With r²SCAN, we obtain for marcasite cobalt disulfide a reflectance at a wavelength of 450 nm of 39 %, a reflectance at a wavelength of 550 nm of 38 %, a reflectance at a wavelength of 633 nm of 34 % and a reflectance at a wavelength of 650 nm of 33 %. With r²SCAN, we obtain for Mg2IrCu3 (R-3m, No. 166) an average DOS within approximately ±0.4 eV of the Fermi level of 0.418 states/eV per atom. Calculations on HfRh4Si2 (Pnma, No. 62) with r²SCAN yield a plasma energy ħω_p of 1.98 eV, an rms Fermi velocity ⟨v_F²⟩^(1/2) of 2.12 ×10⁵ m/s, a figure of merit ρ0λ of 28.7 ×10⁻¹⁶ Ω m², a minimum plasma energy ħω_p of 1.23 eV, a Drude plasma energy (maximum over directions) of 2.59 eV and a resistivity–mean free path product along the best axis of 17.9 ×10⁻¹⁶ Ω m². Calculations on Hf2Ga5 (P4/mbm, No. 127) with r²SCAN yield an ε″ (interband, 0.5 eV) of 68, an ε″ (interband, 0.75 eV) of 43, an ε″ (interband, 1 eV) of 41, an ε″ (interband, 1.25 eV) of 36, an ε″ (interband, 1.5 eV) of 34 and an ε″ (interband, 2 eV) of 24. Calculations on ZrRhBi (F-43m, No. 216) with HSE yield an ε_inf of 16.1, an index of refraction of 4.02, an optical birefringence of 0.000, a R (below Eg) of 0.362 and an optical polarizability of 13.1 Å³ per formula unit. Calculations on Y2Pt2Zn (Immm, No. 71) with r²SCAN yield a DOS at the Fermi level (SOC included) of 0.56 per eV per atom and an E_coh (SOC) of 5.09 eV/atom. With GGA-PBEsol, we obtain for Bi12GeO20 (I23) a modulus of elasticity in shear (isotropic) of 33.8 GPa, a Young's modulus of a randomly oriented polycrystal of 85.6 GPa, an isotropic Poisson's ratio of 0.265, an elastic modulus C11 of 124 GPa, an elastic modulus C12 of 28.7 GPa and an elastic modulus C13 of 28.7 GPa. Measurements on it find a shear modulus of 34.95 GPa (cubic, single crystal, 295 K, Hill average of single-crystal constants, adiabatic, resonance), a Young's modulus of 82 GPa, a Poisson's ratio of 0.28, a C11 of 128 GPa (point group 23, single crystal) and a C12 of 30.5 GPa (single crystal, constant electric field). Calculations on Na2HgSiTe4 (I-42m, No. 121) with a fit to the RPA's screening (on r2SCAN's bands) yield an inverse screening length of 1.12 Å⁻¹.